First-principles data

According to r2SCAN, ZrRuPdGa (I-4m2, #119) has a bare intraband plasma frequency ħω_p of 4.65 eV, a minimum unscreened plasma energy over polarizations of 1.72 eV, a ħω of the lowest plasmon of 14.39 eV, a percentage of solar radiation absorbed by an opaque slab of 44 %, a T_lum (film thickness 10 nm) of 20 % and a spectral width of the hyperbolic regime of 0.29 eV.
According to r2SCAN, Ca2InGa3Al4 (P-4m2, #115) has a bare intraband plasma frequency ħω_p of 4.65 eV, a minimum unscreened plasma energy over polarizations of 1.91 eV, a ħω of the lowest plasmon of 13.15 eV, a percentage of solar radiation absorbed by an opaque slab of 39 %, a T_lum (film thickness 10 nm) of 14 % and a spectral width of the hyperbolic regime of 0.21 eV.
At the r2SCAN level, SrZn2InAl (I4mm) shows a bare intraband plasma frequency ħω_p of 5.93 eV, a minimum unscreened plasma energy over polarizations of 5.73 eV, a ħω of the lowest plasmon of 11.52 eV, a plasmonic quality factor −ε1/ε2 at 633 nm of 0.13, a percentage of solar radiation absorbed by an opaque slab of 37 % and a T_lum (film thickness 10 nm) of 23 %.
At the r2SCAN level, Au2Zn2In (P4/mbm, #127) shows a bare intraband plasma frequency ħω_p of 7.21 eV, a ħω of the lowest plasmon of 10.17 eV, a plasmonic quality factor −ε1/ε2 at 633 nm of 1.3, a percentage of solar radiation absorbed by an opaque slab of 18 %, a T_lum (film thickness 10 nm) of 16 % and a spectral width of the hyperbolic regime of 0.00 eV.
According to r2SCAN, Ba2CaPt9 (R-3m, #166) has a bare intraband plasma frequency ħω_p of 3.07 eV, a minimum unscreened plasma energy over polarizations of 2.38 eV, a plasmonic quality factor −ε1/ε2 at 633 nm of 0.26, a percentage of solar radiation absorbed by an opaque slab of 40 %, a T_lum (film thickness 10 nm) of 24 % and a spectral width of the hyperbolic regime of 0.00 eV.
According to r2SCAN, TiPt2Cu2 (C2/m, #12) has a bare intraband plasma frequency ħω_p of 4.63 eV, a minimum unscreened plasma energy over polarizations of 3.88 eV, a ħω of the lowest plasmon of 21.96 eV, a percentage of solar radiation absorbed by an opaque slab of 42 %, a T_lum (film thickness 10 nm) of 16 % and a spectral width of the hyperbolic regime of 0.00 eV.
According to r2SCAN, Th2CoC (Cmcm, #63) has a bare intraband plasma frequency ħω_p of 3.74 eV, a minimum unscreened plasma energy over polarizations of 1.38 eV, a ħω of the lowest plasmon of 13.81 eV, a plasmonic quality factor −ε1/ε2 at 633 nm of 0.06, a percentage of solar radiation absorbed by an opaque slab of 40 % and a T_lum (film thickness 10 nm) of 21 %.
At the r2SCAN level, Sc2Pt9Ge (P4/mmm, #123) shows a bare intraband plasma frequency ħω_p of 3.60 eV, a minimum unscreened plasma energy over polarizations of 3.48 eV, a ħω of the lowest plasmon of 12.70 eV, a percentage of solar radiation absorbed by an opaque slab of 43 %, a T_lum (film thickness 10 nm) of 13 % and a spectral width of the hyperbolic regime of 0.00 eV.
At the r2SCAN level, BaMg3Ag (P63/mmc, #194) shows a bare intraband plasma frequency ħω_p of 3.89 eV, a minimum unscreened plasma energy over polarizations of 3.72 eV, a ħω of the lowest plasmon of 8.84 eV, a plasmonic quality factor −ε1/ε2 at 633 nm of 0.53, a percentage of solar radiation absorbed by an opaque slab of 35 % and a T_lum (film thickness 10 nm) of 34 %.
At the r2SCAN level, Ti8PtAu3 (P4/mmm) shows a bare intraband plasma frequency ħω_p of 3.55 eV, a minimum unscreened plasma energy over polarizations of 2.20 eV, a ħω of the lowest plasmon of 12.82 eV, a plasmonic quality factor −ε1/ε2 at 633 nm of 0.10, a percentage of solar radiation absorbed by an opaque slab of 40 % and a T_lum (film thickness 10 nm) of 17 %.
At the r2SCAN level, Sr5Al6 (P-6m2, #187) shows a bare intraband plasma frequency ħω_p of 2.43 eV, a ħω of the lowest plasmon of 11.07 eV, a plasmonic quality factor −ε1/ε2 at 633 nm of 0.05, a percentage of solar radiation absorbed by an opaque slab of 44 %, a T_lum (film thickness 10 nm) of 29 % and a spectral width of the hyperbolic regime of 0.00 eV.
According to r2SCAN, La2Pt3Zn5 (Ibam, #72) has a bare intraband plasma frequency ħω_p of 2.93 eV, a minimum unscreened plasma energy over polarizations of 2.45 eV, a ħω of the lowest plasmon of 13.03 eV, a plasmonic quality factor −ε1/ε2 at 633 nm of 0.47, a percentage of solar radiation absorbed by an opaque slab of 37 % and a T_lum (film thickness 10 nm) of 32 %.